First-principles data

Formula & Space group & Method & Raman shift of the strongest line from 1500 to 3000 cm⁻¹ [cm⁻¹] & Differential Raman cross-section per unit volume of the most intense peak between 1500 and 3000 cm⁻¹ [10⁻⁹ per cm and steradian] & Total Raman dS/dΩ (non-LO modes, 1500–3000 cm⁻¹) [10⁻⁹ per cm and steradian] & Fraction of the full spectrum's integrated Raman intensity due to the strongest line from 1500 to 3000 cm⁻¹ [%] \\
\hline
rubidium silanide & #160 & r2SCAN meta-GGA & 1975 & 299.0 & 468.2 & 34 \\